Simulation summary

DFT (r2SCAN) run on Ba₂Ag₃In₄Sn in P4̄m2, #115 finished: Re(ε) at 633 nm = -5.4, imaginary part of the relative permittivity at 633 nm = 16
DFT (r2SCAN) run on NiPt₅Bi in P4/mmm, #123 finished: volume = 17.2 Å3/atom
DFT (r2SCAN) run on CuHg2AlS4 in I-4, (001) surface (remark: may be polar) finished: specific surface energy = 0.48 J/m^2
DFT (r2SCAN) run on Nb₂RhSi₂ in C2/m, #12 finished: average imaginary part of the interband relative permittivity (800–2500 nm) = 38
DFT (r2SCAN) run on Sm₂O₂(CN₂) in P3̄m1, #164 (remark: 4f levels left out) finished: E above hull = 0.0 meV per atom, ρ_calc = 5.90 g/cm3
DFT (r2SCAN) run on GdAu₂O₄ in C2/c, #15 finished: E above hull = 39 meV per atom, cohesive energy of the solid = 4.63 eV per atom, ρ_calc = 11.09 g/cm3, formation energy E_f calculated with spin–orbit coupling (SOC) = -1.465 eV per atom
hybrid DFT (HSE06) run on CsRbTe₃ in Cmc2₁, #36, (110) slab, thickness t = 20.5 Å finished: surface ionization energy = 4.38 eV
r2SCAN+rVV10 run on CrMo2Te2Se4 in Pc finished: DOS at E_F = 0.060 per eV per atom
r2SCAN+rVV10 shifted to the HSE06 gap run on HgRe₂O₈ in P3̄, #147 finished: RI (long-wavelength limit) = 1.95, ion-clamped dielectric constant = 3.79, real refractive index (589 nm) = 2.00, Δn (long-wavelength limit) = 0.034, birefringence (λ = 589 nm) = 0.035, reciprocal dispersive power = 26
DFT (r2SCAN) run on Ba₄Al₃Sn in Pmm2, #25 finished: volume = 38.9 Å3/atom
DFT (r2SCAN) run on ZrIn₃ in I4/mmm, #139 finished: average DOS within approximately ±0.4 eV of the Fermi level = 0.284 states/eV per atom
DFT (r2SCAN) run on Nb₃CuN in Cmcm, #63 finished: mean atoms-in-molecules (AIM) basin volume for Nb = 14.9 Å3, mean atoms-in-molecules (AIM) basin volume for Cu = 16.0 Å3, mean atoms-in-molecules (AIM) basin volume for N = 10.0 Å3